Calculated properties

| Crystal | Functional | Remark | Net magnetic moment [μB per atom] |
|---|---|---|---|
| α′-NaV2O5 | revPBE+D3 | in its own antiferromagnetic order | 0.0 |